Calculated properties

* BaAu2GeTe4 (I222): r2SCAN+SOC conventional cell volume (16 atoms) 545.6 Å³